First-principles data

Compound, Symmetry, Method, Result
Sr3GeO, Imma, MACE-MPA-0 (machine-learned potential), cell volume (20 atoms) 515.9 Å³; volume per atom 25.79 Å³
Ir2MnGa intermetallic, P4/mmm, DFT-r2SCAN, cell volume (4 atoms) 55.74 Å³; volume per atom 13.94 Å³
La5Sb2Te2, I4/mmm, r²SCAN+rVV10, cell volume 1212 Å³; number of formula units Z 4
LiAs2F7, Imm2, r²SCAN+rVV10, cell volume 271.2 Å³; number of formula units Z 2; volume per atom 13.56 Å³
YZrZn3 intermetallic, Cmcm, DFT-r2SCAN, cell volume 388.6 Å³; number of atoms in the cell 20
indium antimonide InSb2, P-3m1, DFT-PBEsol, cell volume (Z = 1) 84.35 Å³
Heusler TaNi2Al, -, DFT-PBEsol, cell volume (Z = 4) 207.5 Å³; volume per atom 12.97 Å³
LaGa2 intermetallic, Fd-3m, DFT-r2SCAN, cell volume (Z = 8) 519.5 Å³